CrPTeS3 [C2/m]; HSE06 hybrid DFT; calculated layer band gap 2.14 eV
tetragonal silver cobalt bromide Ag2CoBr4 [I-42m]; HSE06 hybrid DFT; calculated layer band gap 3.76 eV
monoclinic SiTe [Cm]; HSE06 hybrid DFT; calculated layer band gap 1.12 eV
hexagonal indium telluride InTe [P-6m2]; r2SCAN+rVV10; calculated layer band gap 1.97 eV; calculated layer least direct gap 2.08 eV; calculated layer band gap with spin-orbit coupling 1.81 eV
UHSe2 [R3m]; HSE06 hybrid DFT; calculated layer band gap 1.88 eV
triclinic MnSb2F12 [P-1]; HSE06 hybrid DFT; calculated layer band gap 4.88 eV
rhombohedral aluminum selenide AlSe [R-3m]; r2SCAN+rVV10; calculated layer band gap 2.41 eV; calculated layer least direct gap 3.06 eV
rhombohedral SiAs [R-3m]; HSE06 hybrid DFT; calculated layer band gap 2.54 eV
Mg4ZnO4(OH)2 [P-3m1]; HSE06 hybrid DFT; calculated layer band gap 3.55 eV
CeS2Br2 [C2/m]; HSE06 hybrid DFT; calculated layer band gap 1.80 eV
rhombohedral calcium bismuth sulfide CaBi2S4 [R-3m]; HSE06 hybrid DFT; calculated layer band gap 2.31 eV
monoclinic LiCrP2Se6 [C2]; HSE06 hybrid DFT; calculated layer band gap 2.38 eV
TaOAt2 [C2/m]; HSE06 hybrid DFT; calculated layer band gap 1.44 eV
rhombohedral ordered Sr0.25Ca0.75Br2 [R-3m]; HSE06 hybrid DFT; calculated layer band gap 6.40 eV
orthorhombic C12H6F2N2O4Zn [Fdd2]; HSE06 hybrid DFT; calculated layer band gap 4.64 eV
rhombohedral nickel sulfide NiS2 [R-3m]; HSE06 hybrid DFT; calculated layer band gap 1.05 eV
monoclinic copper gold indium oxide CuAu2InO6 [C2/c]; HSE06 hybrid DFT; calculated layer band gap 2.15 eV